Simulation summary

alpha-I2P4S3 / r²SCAN+rVV10 / energy above hull 0.0 meV/atom / cohesive energy 3.08 eV/atom / density 3.02 g/cm³ / formation energy with spin-orbit coupling -0.150 eV/atom
C7H4OBr2 (P21/m) / r²SCAN+rVV10 / energy above hull 331 meV/atom / cohesive energy 4.94 eV/atom / density 2.51 g/cm³
monoclinic Cu2NpRa2Se5 (C2/m, monoclinic) / r²SCAN+rVV10 / energy above hull 0.0 meV/atom / cohesive energy 4.54 eV/atom / density 7.49 g/cm³ / formation energy with spin-orbit coupling -1.526 eV/atom
orthorhombic LiMg14MnO16 (Pmmm, orthorhombic) / r²SCAN+U / energy above hull 14 meV/atom / density 3.68 g/cm³
monoclinic F3Ni (C2, monoclinic) / r²SCAN+U / energy above hull 76 meV/atom / density 4.28 g/cm³
trigonal LaMoO6Sc (P312, trigonal) / DFT (r2SCAN) / energy above hull 66 meV/atom / cohesive energy 6.50 eV/atom / density 5.02 g/cm³
monoclinic C6H13O3P (P21/m, monoclinic) / r²SCAN+rVV10 / energy above hull 32 meV/atom / cohesive energy 4.41 eV/atom / density 1.45 g/cm³
BaPbCu2F8 (I422) / DFT (r2SCAN) / energy above hull 14 meV/atom / cohesive energy 4.25 eV/atom / density 5.57 g/cm³ / formation energy with spin-orbit coupling -2.578 eV/atom
Na2Be2F7 (C2/m) / DFT (r2SCAN) / energy above hull 63 meV/atom / cohesive energy 4.41 eV/atom / density 2.31 g/cm³
KMnCl2F (P4/mmm) / r²SCAN+U / energy above hull 11 meV/atom / density 2.82 g/cm³
monoclinic Ga2O12RuSr6 (C2/m, monoclinic) / DFT (r2SCAN) / energy above hull 17 meV/atom / cohesive energy 5.23 eV/atom / density 5.58 g/cm³
rhombohedral Ac6O12U (R-3, rhombohedral) / DFT (r2SCAN) / energy above hull 0.0 meV/atom / cohesive energy 6.87 eV/atom / density 8.55 g/cm³ / formation energy with spin-orbit coupling -3.681 eV/atom
monoclinic CmO(OH) (P21/m, monoclinic) / DFT (r2SCAN) / energy above hull 0.0 meV/atom / cohesive energy 5.60 eV/atom / density 9.46 g/cm³ / net moment 0.00 μB per formula unit / formation energy with spin-orbit coupling -2.632 eV/atom
trigonal I7Pa3Te (P3m1, trigonal) / r²SCAN+rVV10 / energy above hull 54 meV/atom / cohesive energy 4.07 eV/atom / density 6.57 g/cm³ / formation energy with spin-orbit coupling -1.027 eV/atom
orthorhombic Ba2N3Nb (Cmce, orthorhombic) / DFT (r2SCAN) / energy above hull 6 meV/atom / cohesive energy 5.40 eV/atom / density 5.59 g/cm³
RbLiCu2(SO4)2(OH)·H2O (Cm) / r²SCAN+U / energy above hull 57 meV/atom / density 3.31 g/cm³